We ran DFT-r2SCAN on CdZnSeS (P3m1) and found that its largest Pockels coefficient is 4.07 pm/V, its largest n3r is 62.4 pm/V and its largest n3r over the permittivity along the field is 6.55 pm/V.